We ran AM05 on the (100) surface of orthorhombic MgSiN2 (Pna21) (5.3 Å film) (remark: doubtful: it includes the strain energy of another functional's geometry) and found that its E_surf is 1.93 J m⁻².
When the (01-12) surface plane of 3R-AgInO2 is calculated with r2SCAN+rVV10, the E_surf is 0.96 J m⁻².
When the (010) surface plane of Ga2AlNAs2 (Imm2, No. 44) (5.7 Å film) is calculated with DFT (PBE), the E_surf is 0.61 J m⁻².
When the (11-20) surface plane of Al2NP (R3m, No. 160) (6.9 Å film) is calculated with DFT (PBE) (remark: doubtful: it includes the strain energy of another functional's geometry), the E_surf is 0.44 J m⁻².